Computed values

crystal, space group, method, result
Ga4GeS4, "Pa-3, no. 205", r2SCAN, unit cell volume (72 atoms) 1530 Å³
Sc2S, "R-3m, no. 166", r2SCAN, "unit-cell volume (hexagonal axes, Z = 3) 185.3 Å³"